Formula; Symmetry; Theory; Remark; Result
Cu4 Pt1 Y1; F-43m; r²SCAN; -; volume of the conventional unit cell (Z = 4) 342.0 Å³
ordered Cs0.4K0.6ZnAs; P-6m2; r2SCAN+rVV10; -; volume of the conventional unit cell (15 atoms) 411.1 Å³
Cl1 Hg1; I41/amd; PBE; doubtful: it relaxed to a cell whose proportions differ from the given one's by over 8%; "volume of the conventional unit cell (16 atoms) 495.0 Å³; volume per atom 30.94 Å³"
As2 P1 Rb2; Fmmm; r2SCAN+rVV10; -; "volume of the conventional unit cell (Z = 8) 1340 Å³; volume per atom 33.49 Å³"
Hf2 In1 Te4; P2/m; r²SCAN; -; "volume of the conventional unit cell 237.1 Å³; number of atoms in the cell 7"
Ca5 Se4 Te1; I4/m; PBEsol; -; "volume of the conventional unit cell 529.1 Å³; number of formula units Z 2; volume per atom 26.46 Å³"
Cr1 Fe2 N1 Zn1; P4/mmm; r²SCAN; doubtful; "volume of the conventional unit cell (5 atoms) 54.82 Å³; volume per atom 10.96 Å³"
Rh2 Si2 Y1; I4/mmm; PBEsol; -; volume of the conventional unit cell (Z = 2) 159.7 Å³